Computed values

Compound & Symmetry & Theory & Bulk modulus B [GPa] \\
\hline
Mg$_{2}$RuH$_{6}$ & Fm-3m & DFT-r2SCAN & 81 \\
SrCaPd$_{6}$Ga & Cm & DFT-PBEsol & 109 \\
barium metasilicate & P2$_{1}$/c & r2SCAN+rVV10 & 78 \\
Sc3TlN & Pm-3m & r2SCAN+rVV10 & 118 \\
Nb$_{6}$MnIn & Pm-3 & DFT-r2SCAN & 158 \\
La$_{4}$Ni$_{3}$Pb$_{4}$ & R3 & DFT-r2SCAN & 53 \\
FeV$_{2}$Se$_{4}$ & Cm & DFT-r2SCAN & 68 \\
lithium borofluoride & P3$_{1}$21 & DFT-r2SCAN & 11 \\